Computed values

lanthanum copper aluminum oxide (La2CuAlO6) in R-3; r2SCAN; maximum atomic magnetic moment μ_max 1.03 Bohr magnetons; saturation magnetic polarisation Js 0.00 T; ferromagnetic stabilization energy relative to the lowest competing magnetic order -18.2 meV per magnetic atom